DFT results

According to DFT (r2SCAN), TmNiGe₂ (Cmcm) has a unit cell volume of 273.0 Å³ and a number of atoms in the cell of 16.
According to OFR2, LaAgPb (P6₃mc) has a unit cell volume (Z = 2) of 159.8 Å³ and a volume per atom of 26.63 Å³.
According to DFT (r2SCAN), La₂Pd₃PtAs₄ (P-4m2) has a unit cell volume (Z = 1) of 197.2 Å³.
At the DFT (PBEsol) level, YLaTaNbO8 (P2) shows a unit cell volume of 153.5 Å³ and a number of atoms in the cell of 12.
At the PET-OMat-S (machine-learned potential) level, GaAlAsN (R3m) shows a unit cell volume (hexagonal axes) of 402.0 Å³ and a number of formula units Z of 6.
At the DFT (r2SCAN) level, Sr2AlS8O28 (P21/c) shows a unit cell volume (Z = 2) of 1123 Å³ and a volume per atom of 14.40 Å³.
At the DFT (PBEsol) level, MgMnTe₂ (P-4m2) (remark: not the ground state) shows a unit cell volume of 127.3 Å³, a number of formula units Z of 1 and a volume per atom of 31.83 Å³.
According to r²SCAN+U, CaCuO₂ (C2/m) has a unit cell volume (Z = 2) of 97.12 Å³.
According to BEEF-vdW, SrNa₂S₂ (P-3m1) has a unit cell volume (Z = 1) of 126.5 Å³ and a volume per atom of 25.30 Å³.
At the r²SCAN+rVV10 level, NiCoV2O6 (P1) shows a unit cell volume (10 atoms) of 96.30 Å³.
According to DFT (PBEsol), LaSn₂O₆ (I-42m) has a unit cell volume of 256.8 Å³ and a number of atoms in the cell of 18.
According to DFT (r2SCAN), SnMgGe₂N₄ (Cm) has a unit cell volume of 215.0 Å³ and a number of formula units Z of 2.
According to SevenNet-0 (machine-learned potential), YAgS2 (P2/m) has a unit cell volume of 190.6 Å³, a number of atoms in the cell of 8 and a volume per atom of 23.82 Å³.
At the DFT (PBE) level, Sn₆S₅Se (P-3m1) shows a unit cell volume (Z = 1) of 303.2 Å³ and a volume per atom of 25.27 Å³.
At the DFT (PBEsol) level, Ag5SbS4 (Cmc21) shows a unit cell volume of 798.6 Å³ and a number of atoms in the cell of 40.
At the MACE-MPA-0 (machine-learned potential) level, HfTa₂C (Cmmm) shows a unit cell volume (Z = 2) of 127.7 Å³.